Within r2SCAN, Nb₂NiAu (P4/mmm) is found to have an absorption of a small sphere in water (400 to 700 nm) of 14 μm²/μm³ and an absorption of a small sphere in water (700 to 1350 nm) of 4.0 μm²/μm³.
Within r2SCAN, Ti₆C₄P (Cmcm) is found to have an absorption of a small sphere in water (400 to 700 nm) of 12 μm²/μm³ and an absorption of a small sphere in water (700 to 1350 nm) of 5.5 μm²/μm³.
PdSnTe₄ (P2/m) was studied in r2SCAN+rVV10, where its absorption of a small sphere in water (400 to 700 nm) equals 18 μm²/μm³ and its absorption of a small sphere in water (700 to 1350 nm) equals 2.7 μm²/μm³.
Within r2SCAN, TiNbSi2As2 (P4mm) is found to have an absorption of a small sphere in water (400 to 700 nm) of 6.8 μm²/μm³ and an absorption of a small sphere in water (700 to 1350 nm) of 4.2 μm²/μm³.
Mg₈CuIn₂ (Immm) was studied in r2SCAN, where its absorption of a small sphere in water (400 to 700 nm) equals 7.3 μm²/μm³ and its absorption of a small sphere in water (700 to 1350 nm) equals 2.9 μm²/μm³.
Within r2SCAN+rVV10, CaScTe₂ (R3̄m) is found to have an absorption of a small sphere in water (400 to 700 nm) of 8.1 μm²/μm³ and an absorption of a small sphere in water (700 to 1350 nm) of 17 μm²/μm³.
Within r2SCAN, YScCu₄ (F4̄3m) is found to have an absorption of a small sphere in water (400 to 700 nm) of 23 μm²/μm³ and an absorption of a small sphere in water (700 to 1350 nm) of 6.1 μm²/μm³.
Within r2SCAN, CrMnFeAs (F4̄3m) is found to have an absorption of a small sphere in water (400 to 700 nm) of 8.0 μm²/μm³ and an absorption of a small sphere in water (700 to 1350 nm) of 2.7 μm²/μm³.
barium monogermanide (BaGe) (Cmcm) was studied in r2SCAN, where its absorption of a small sphere in water (400 to 700 nm) equals 11 μm²/μm³ and its absorption of a small sphere in water (700 to 1350 nm) equals 5.0 μm²/μm³.
Co2Pt3Cu (P4/mmm) was studied in r2SCAN, where its absorption of a small sphere in water (400 to 700 nm) equals 13 μm²/μm³ and its absorption of a small sphere in water (700 to 1350 nm) equals 3.6 μm²/μm³.